{"compound": "rhombohedral Cd2HgO3", "space_group": "R-3m", "system": "V_{Hg}", "method": "r²SCAN with HSE06 band edges", "remark": "further charges may be stable", "E(2+/+) - E_VBM [eV]": 0.34, "E_CBM - E(2+/+) [eV]": 0.97}
{"compound": "diamond cubic silicon", "space_group": "Fd-3m", "system": "Sn_{Si}–N_{Si}", "method": "HSE06", "E(+/0) - E_VBM [eV]": 0.70, "E_CBM - E(+/0) [eV]": 0.44, "E(0/−) - E_VBM [eV]": 0.97, "E_CBM - E(0/−) [eV]": 0.18}